Computed values

r²SCAN gives orthorhombic Ag<sub>2</sub>S<sub>3</sub> (Fdd2) (remark: signs depend on the cell's orientation) a second-harmonic generation coefficient d31 of 38.3 pm/V, a second-harmonic generation coefficient d33 of 20.8 pm/V and a second-harmonic generation coefficient d32 of -5.21 pm/V.
r²SCAN gives Ca2ZnO3 (Cmc21) (remark: signs depend on the cell's orientation) a second-harmonic generation coefficient d33 of 3.92 pm/V, a second-harmonic generation coefficient d31 of 0.22 pm/V and a second-harmonic generation coefficient d32 of 0.10 pm/V.
r²SCAN gives 6H-carborundum (remark: signs depend on the cell's orientation) a second-harmonic generation coefficient d33 of -10.5 pm/V and a second-harmonic generation coefficient d31 of 5.76 pm/V.
r²SCAN predicts that hexagonal ZnKSb (P-6m2) (remark: signs depend on the cell's orientation) has a second-harmonic generation coefficient d22 of 163 pm/V.